First-principles data

PET-MAD-S 1.6 (machine-learned potential) run on Sc2BiSe [R-3m] finished: cell volume V (hexagonal axes, Z = 3) = 281.6 Å³, volume per atom = 23.47 Å³
MACE-MPA-0+D3(BJ) (machine-learned potential) run on Ca4O4Br3Cl [Cm] finished: cell volume V = 507.2 Å³, number of atoms in the cell = 24, volume per atom = 21.13 Å³
TPSS run on intermetallic CaMgIn2 [Fm-3m] finished: cell volume V = 404.1 Å³, number of formula units Z = 4, volume per atom = 25.26 Å³
PET-MAD-S 1.6 (machine-learned potential) run on tin lead silicide Sn2Pb5Si [P3m1] finished: cell volume V = 297.2 Å³, number of atoms in the cell = 8
PET-OMAD-S (machine-learned potential) run on Ga3AlP2Sb2 [Pmm2] finished: cell volume V = 193.0 Å³, number of atoms in the cell = 8
GGA-PBEsol run on zinc molybdenum nitride Zn3MoN4 [I-42m] finished: cell volume V = 190.4 Å³, number of formula units Z = 2, volume per atom = 11.90 Å³
TPSSh run on CoAs2O6 [P-31m] (remark: not the ground state) finished: cell volume V = 90.26 Å³, number of atoms in the cell = 9
HSE run on NaAsS2 [C2/c] finished: cell volume V (Z = 4) = 365.5 Å³, volume per atom = 22.84 Å³